DFT results

amorphous Co77P18B5 / r2SCAN meta-GGA (remark: a learned potential made the glass) / S_vib(300 K) 3.24 k_B per atom / zero-point energy (ZPE) 43.5 meV atom⁻¹